| compound | symmetry | theory | result |
|---|---|---|---|
| trigonal NiGa₂ | P-3m1, #164 | MACE-MPA-0 (machine-learned potential) | cell volume (3 atoms) 44.34 Å³; volume per atom 14.78 Å³ |
| monoclinic HfSnSe₂Te₂ | Pm, #6 | rev-vdW-DF2 | cell volume (Z = 2) 351.6 Å³ |